We ran LDA on Al₂AgLiTe₂Se₂ (C2) (remark: doubtful: it includes the strain energy of another functional's geometry) and found that its energy of mixing from LiAgAl2Se4 and LiAgAl2Te4 in the I-42m structure is 5.024 meV/atom.